r2SCAN+rVV10 run on SnCd2As4 (No. 62), at T = 300 K finished: 50% thermal conductivity accumulation frequency at 100 nm grain size = 32 cm-1, 90% thermal conductivity accumulation frequency at 100 nm grain size = 79 cm-1
r2SCAN run on Ta2MgS4 (No. 44), at T = 600 K finished: 50% thermal conductivity accumulation frequency at 100 nm grain size = 89 cm-1, 90% thermal conductivity accumulation frequency at 100 nm grain size = 131 cm-1
r2SCAN run on CaTa2O11P2 (No. 15), at T = 300 K finished: 50% thermal conductivity accumulation frequency at 100 nm grain size = 71 cm-1, 90% thermal conductivity accumulation frequency at 100 nm grain size = 295 cm-1
r2SCAN run on Ac2O2Se (No. 164), at T = 600 K finished: 50% thermal conductivity accumulation frequency at 100 nm grain size = 65 cm-1, 90% thermal conductivity accumulation frequency at 100 nm grain size = 123 cm-1
r2SCAN+U run on AlFeY2O6 (No. 14), at T = 600 K finished: 50% thermal conductivity accumulation frequency at 100 nm grain size = 90 cm-1, 90% thermal conductivity accumulation frequency at 100 nm grain size = 312 cm-1
r2SCAN+rVV10 run on Al2SrAs2 (No. 166), at T = 300 K finished: 50% thermal conductivity accumulation frequency at 100 nm grain size = 93 cm-1, 90% thermal conductivity accumulation frequency at 100 nm grain size = 147 cm-1
r2SCAN run on La2MgZnS5 (Cmc21), at 600 K finished: 50% thermal conductivity accumulation frequency at 100 nm grain size = 53 cm-1, 90% thermal conductivity accumulation frequency at 100 nm grain size = 132 cm-1
r2SCAN run on BaPr2PdO5 (P4/mbm), at 600 K finished: 50% thermal conductivity accumulation frequency at 100 nm grain size = 93 cm-1, 90% thermal conductivity accumulation frequency at 100 nm grain size = 379 cm-1
r2SCAN run on W4Gd2O15 (No. 14), at T = 300 K finished: 50% thermal conductivity accumulation frequency at 100 nm grain size = 33 cm-1
r2SCAN run on BeMgO2 (No. 33), at T = 600 K finished: 50% thermal conductivity accumulation frequency at 100 nm grain size = 155 cm-1, 90% thermal conductivity accumulation frequency at 100 nm grain size = 456 cm-1
r2SCAN run on PuNa5O6 (No. 12), at T = 300 K finished: 50% thermal conductivity accumulation frequency at 100 nm grain size = 88 cm-1, 90% thermal conductivity accumulation frequency at 100 nm grain size = 524 cm-1
r2SCAN+U run on Sr2Ni(BO3)2 (C2/m), at 300 K finished: 50% thermal conductivity accumulation frequency at 100 nm grain size = 81 cm-1, 90% thermal conductivity accumulation frequency at 100 nm grain size = 245 cm-1